First-principles data

HSE06+D3 gives 2H-SnS2 in P-3m1 (+1.2% shear strain between [1-100] and [11-20]) a CBM effective mass of 0.45 m_0.